Within r2SCAN, orthorhombic Cs2RuO4 (Pnma, no. 62) is found to have a D_calc of 4.51 g/cm3, an energy relative to the most stable decomposition products of -60 meV atom⁻¹ and a cohesive energy of 4.22 eV/atom. MgCoO2 (P4/mmm) was studied in r2SCAN (remark: not the ground state), where its D_calc equals 5.136 g/cm3, its mean NN distance equals 2.086 Å, its a equals 2.951 Å, its c-axis lattice parameter equals 4.280 Å and its avg. NN distance at the Co site (4 neighbors) equals 2.086 Å.